{"compound": "triclinic C4H10O", "space_group": "P1", "method": "r2SCAN with spin–orbit coupling", "valence-band spin splitting [meV]": 0.00, "conduction-electron spin splitting [meV]": 1}